Sc2HfN2 in R-3m | HSE06+D3(BJ) | calculated band gap 0.0 eV
ZnMgS2 in #115, electron transport | r²SCAN + spin-orbit coupling | highest power factor over relaxation time (300 K) 2.0 ×10¹⁰ W/(m K² s) | highest power factor over relaxation time (600 K) 5.4 ×10¹⁰ W/(m K² s) | highest power factor over relaxation time (900 K) 9.8 ×10¹⁰ W/(m K² s)
TiRu2HfO8 in #65 | HSE | calculated band gap 0.0 eV
Rb2GeSeTe in #11, lattice fixed to that of K2GeSeTe | HSE | calculated band gap 1.4 eV
BaTbMn2O6 in P21/c | HSE (remark: 4f levels left out) | calculated gap of one spin 4.28 eV
Mg5SrP4 in #164, at a temperature of 300 K | r²SCAN | frequency below which heat is carried (50%) 72 cm-1 | frequency below which heat is carried (90%) 220 cm-1
hexagonal LiO(0001)/rhombohedral Al2O3(01-12) heterojunction | r²SCAN+rVV10 with HSE06 band edges | valence offset (film less substrate) 1.52 eV | conduction offset (film less substrate) -2.32 eV
Ir3MoTi2Hf2 in #119 | r²SCAN | calculated band gap 0.0 eV